formula, symmetry, functional, remark, result
FeAc₂NaO₆, Fm3̄m, r2SCAN+rVV10, not the ground state, conventional cell volume 495.4 Å³; number of formula units Z 4; volume per atom 12.39 Å³
MnSe₂O₇, C2/c, r2SCAN+U+rVV10, -, volume of the conventional unit cell 600.4 Å³; number of formula units Z 4
NiSeO₃ (nickel selenite), Pnma, DFT-PBE, -, unit-cell volume (Z = 4) 224.4 Å³; volume per atom 11.22 Å³
Hg₅Zn₃Se₄Te₄, Cm, DFT-r2SCAN, -, volume of the unit cell (32 atoms) 953.7 Å³
InCdRh₂, Fm3̄m, DFT-r2SCAN, -, volume of the unit cell 260.5 Å³; number of atoms in the cell 16
SnSi2N4, R-3, DFT-HSE06, -, "cell volume (hexagonal axes, Z = 18) 1525 Å³"
Al₂Au₂STeSe₂, C2, DFT-r2SCAN, -, unit cell volume 395.2 Å³; number of formula units Z 2
PI₅ (phosphorus pentaiodide), P4/nmm, r2SCAN+D3(BJ), -, unit cell volume 479.6 Å³; number of atoms in the cell 12